DFT results

According to HSE06+SOC, p-type transport in monoclinic La₂CrO₆ (C2/c) has a thermoelectric power at 300 K and a carrier density of 1e+18 cm⁻³ of 773 μV/K, a thermoelectric power at 300 K and a carrier density of 1e+19 cm⁻³ of 575 μV/K, a thermoelectric power at 300 K and a carrier density of 1e+20 cm⁻³ of 377 μV/K and a thermoelectric power at 300 K and a carrier density of 1e+21 cm⁻³ of 184 μV/K.

At the r2SCAN+rVV10 level, tetragonal Al₂SiTe (I4̄2d) (T = 300 K) shows a frequency at which the normalised accumulated lattice thermal conductivity reaches 50% of 42 cm^-1 and a frequency at which the normalised accumulated lattice thermal conductivity reaches 90% of 93 cm^-1.

According to LDA, triclinic CuInSiTe₃Se (P1) has a volume of 28 Å³/atom.

At the r2SCAN level, tetragonal CaSc₂Au₂ (P4/mbm) shows a theoretical VBM–CBM gap of 0.0 eV.

At the r2SCAN level, Ti2WC3 (C2/m) shows a volumetric mass density of 8.62 g/cm³, a formation energy with respect to competing phases of 41 meV/atom, an energy of cohesion of 7.40 eV atom⁻¹ and a N(EF) of 0.30 per eV per atom.

According to r2SCAN, cubic NiPdCuSn (F4̄3m) has a mean atoms-in-molecules (AIM) charge on Ni of -0.15 e, a mean atoms-in-molecules (AIM) charge on Pd of -0.57 e, a mean atoms-in-molecules (AIM) charge on Cu of 0.13 e and a mean atoms-in-molecules (AIM) charge on Sn of 0.59 e.

According to r2SCAN+SOC, electrons in nevskite (BiSe) (P-3m1) (remark: The undoped crystal's own electrons and holes change the coefficient by 10 μV/K or more up to 10²⁰ per cm³ at 300 K, up to 10²⁰ at 600 K and up to 10²⁰ at 900 K, and the second set's often at heavier doping and lower temperature too. Those values hang on the overlap, and on giving electrons and holes the same relaxation time. r2SCAN can close a real gap. HSE06 gives these bands no gap) has a thermoelectric power at 300 K and a carrier density of 1e+18 cm⁻³ of -28 μV/K, a thermoelectric power at 300 K and a carrier density of 1e+19 cm⁻³ of -37 μV/K and a thermoelectric power at 300 K and a carrier density of 1e+20 cm⁻³ of -68 μV/K.

At the r2SCAN+rVV10 level, trigonal Co₂AlSi₂(011̄1) deposited on tetragonal BaNb₇O₉(001) shows a work of separation of 1.31 J m⁻², a minimum interfacial distance of 1.88 angstrom and a Φ(Co₂AlSi₂) − Φ(BaNb₇O₉) of 1.80 eV.

At the r2SCAN level, orthorhombic InGa₂Al (Pmmm) shows an indium 5s density of states at the Fermi energy per eV per indium atom of 0.086, an indium 5p density of states at the Fermi energy per eV per indium atom of 0.34, a gallium 4s density of states at the Fermi energy per eV per gallium atom of 0.097, a gallium 4p density of states at the Fermi energy per eV per gallium atom of 0.29 and an aluminum 3p density of states at the Fermi energy per eV per aluminum atom of 0.17.

At the r2SCAN+rVV10 level, a (110)-oriented surface of tetragonal CdGeN₂ (I4̄2d) shows a surface ionization potential (IP) of 5.8 eV.

According to r2SCAN, ScW6Mo5 (Immm) has an interband part of Im ε(ω) at a photon energy of 3 eV of 22 and an interband part of Im ε(ω) at a photon energy of 5 eV of 21.

At the r2SCAN level, orthorhombic Ta₃MoCo₂ (Fmm2) shows an E_form of -0.1 eV atom⁻¹.

According to r2SCAN, Ag3NpS4 (P2/c) has a magnitude of ms(Np) with SOC of 2.72 μB.

According to r2SCAN+rVV10, cubic gallium antimonide (111)A deposited on trigonal SrMg₂As₂(0001) has a work of separation of 0.95 J m⁻², a minimum interfacial distance of 2.71 angstrom and an interface dipole potential of 0.95 eV.

At the r2SCAN+U level, rhombohedral CaCrF₆ (R3̄) shows an effective density of states in the valence band at 300 K of 1.9e+21 per cm³, a separation of the two highest valence bands in the VBM spin channel of 0.00 eV and an energy spacing ΔE between the α- and β-spin valence-band tops of 1.61 eV.

According to r2SCAN, orthorhombic Ni₆Rh₅Pt (Immm) has a magnitude of ms(Ni) with SOC of 0.99 μB, a magnitude of ms(Rh) with SOC of 0.90 μB, a magnitude of ms(Pt) with SOC of 0.38 μB and a total ms (with SOC) of 10.26 μB per formula unit.

At the r2SCAN level, Cu2Au5Ga2 (C2/m) shows a 44 component of the elastic stiffness tensor in Voigt notation of 33.7 GPa, a 55 component of the elastic stiffness tensor in Voigt notation of 27.0 GPa, a 66 component of the elastic stiffness tensor in Voigt notation of 13.2 GPa, a 15 component of the elastic stiffness tensor in Voigt notation of 5.7 GPa, a 25 component of the elastic stiffness tensor in Voigt notation of 9.7 GPa and a 35 component of the elastic stiffness tensor in Voigt notation of -28.4 GPa.

At the r2SCAN level, monoclinic Ag₄CuTe₃Se₈ (C2/m) shows a volume of 23 Å³/atom.

At the r2SCAN level, Ca2Pd2As (Immm) shows an interband part of Im ε(ω) at a photon energy of 3 eV of 7.8 and an interband part of Im ε(ω) at a photon energy of 5 eV of 6.2.

At the r2SCAN+rVV10 level, tetragonal Cs₃Ag₂Br₆ (I4/mmm) shows a silver electric field gradient (Vzz) of -6.08 ×10²¹ V/m² and an asymmetry parameter η of the Ag EFG tensor of 0.00.

According to r2SCAN+rVV10, Cs3MoSe3 (C2/m) has an electron effective mass m* of 2.30 m₀.

According to HSE06+SOC, monoclinic GeIrTe (P2₁/c) has an undoped electrical conductivity over relaxation time along the best-conducting direction at 600 K of 3.7e-05 ×10¹⁸ per Ω m s, an undoped electrical conductivity over relaxation time along the best-conducting direction at 900 K of 0.0059 ×10¹⁸ per Ω m s, a σ2/τ (undoped, 600 K) of 2e-05 ×10¹⁸ per Ω m s, a σ2/τ (undoped, 900 K) of 0.0037 ×10¹⁸ per Ω m s and an undoped electrical conductivity normalised by relaxation time τ (third principal axis, 900 K) of 0.0025 ×10¹⁸ per Ω m s.

According to r2SCAN, triclinic Sr₂Ru₇O₁₈ (P1̄) has a vibrational Helmholtz free energy at 50 K of 68 meV/atom, a vibrational Helmholtz free energy at 100 K of 67 meV/atom, a vibrational Helmholtz free energy at 200 K of 59 meV/atom, a vibrational Helmholtz free energy at 298 K of 43 meV/atom, a vibrational Helmholtz free energy at 600 K of -40 meV/atom and a vibrational Helmholtz free energy at 1000 K of -205 meV/atom.

At the HSE06 level, Tl2FePuO8 (P-1) shows a theoretical VBM–CBM gap of 1.4 eV.